Calculated properties

CdMgO3Zn (space group P3m1) by DFT (PBE) → unit-cell volume 82.09 Å³, number of formula units Z 1
AuPd2V (space group Pmmm) by DFT (r2SCAN) → unit-cell volume 61.24 Å³, number of formula units Z 1
CoIrLaZr2 (space group Cmcm) by MACE-MPA-0 (machine-learned potential) → unit-cell volume (Z = 4) 434.7 Å³, volume per atom 21.74 Å³
Cd3Hg4Mg4Zn (space group P-43m) by PET-OMAD-S (machine-learned potential) → unit-cell volume 276.6 Å³, number of atoms in the cell 12, volume per atom 23.05 Å³